r2SCAN meta-GGA gives GaPtIrMn (space group I-4m2, no. 119) an interband ε2 (3 eV) of 17 and an interband ε2 (5 eV) of 8.2.

r2SCAN meta-GGA predicts that AuCaSrBa2 (space group P4/mmm, no. 123) has an interband ε2 (3 eV) of 2.4 and an interband ε2 (5 eV) of 2.5.

r2SCAN meta-GGA predicts that Sn2Sc4CN (space group P-3m1, no. 164) has an interband ε2 (3 eV) of 10 and an interband ε2 (5 eV) of 8.6.

r2SCAN meta-GGA predicts that PdBiCa2O6 (space group P21/c, no. 14) has an interband ε2 (3 eV) of 6.6 and an interband ε2 (5 eV) of 3.0.

r2SCAN meta-GGA predicts that Sn2Pd8Sb (space group C2/m, no. 12) has an interband ε2 (3 eV) of 9.6 and an interband ε2 (5 eV) of 6.6.

r2SCAN meta-GGA gives Al2Ni2Y (space group P4/nmm, no. 129) an interband ε2 (0.5 eV) of 81, an interband ε2 (0.75 eV) of 38, an interband ε2 (1 eV) of 24, an interband ε2 (1.25 eV) of 18, an interband ε2 (1.5 eV) of 14 and an interband ε2 (2 eV) of 14.

r2SCAN meta-GGA predicts that SnInAu6 (space group P4/mmm, no. 123) has an interband ε2 (0.5 eV) of 117, an interband ε2 (0.75 eV) of 68, an interband ε2 (1 eV) of 34, an interband ε2 (1.25 eV) of 23, an interband ε2 (1.5 eV) of 20 and an interband ε2 (2 eV) of 9.2.

r2SCAN meta-GGA gives AuAgBa4O (space group Cmcm, no. 63) an interband ε2 (3 eV) of 4.8 and an interband ε2 (5 eV) of 4.2.

r2SCAN meta-GGA predicts that Au2Ti5C3 (space group R-3m, no. 166) has an interband ε2 (0.5 eV) of 46, an interband ε2 (0.75 eV) of 52, an interband ε2 (1 eV) of 60, an interband ε2 (1.25 eV) of 32, an interband ε2 (1.5 eV) of 25 and an interband ε2 (2 eV) of 17.

r2SCAN meta-GGA predicts that NbNiZn2 (space group P4/mmm) has an interband ε2 (0.5 eV) of 55, an interband ε2 (0.75 eV) of 48, an interband ε2 (1 eV) of 33, an interband ε2 (1.25 eV) of 18, an interband ε2 (1.5 eV) of 13 and an interband ε2 (2 eV) of 12.

r2SCAN meta-GGA gives Nb2CrB2 (space group P4/mbm) an interband ε2 (0.5 eV) of 55, an interband ε2 (0.75 eV) of 52, an interband ε2 (1 eV) of 48, an interband ε2 (1.25 eV) of 43, an interband ε2 (1.5 eV) of 32 and an interband ε2 (2 eV) of 27.

r2SCAN+rVV10 gives La4SiSeS2 (space group P2/m) an interband ε2 (3 eV) of 5.6 and an interband ε2 (5 eV) of 6.1.

r2SCAN meta-GGA predicts that YLa5S6 (space group C2/m, no. 12) has an interband ε2 (3 eV) of 1.9 and an interband ε2 (5 eV) of 3.9.

r2SCAN meta-GGA predicts that AuScY2 (space group Imm2, no. 44) has an interband ε2 (3 eV) of 8.0 and an interband ε2 (5 eV) of 5.0.

r2SCAN meta-GGA predicts that Cu4Au3Al2 (space group P-1) has an interband ε2 (3 eV) of 10 and an interband ε2 (5 eV) of 5.6.

r2SCAN meta-GGA gives ZnAu3Cu3 (space group P63/m, no. 176) an interband ε2 (3 eV) of 6.5 and an interband ε2 (5 eV) of 4.9.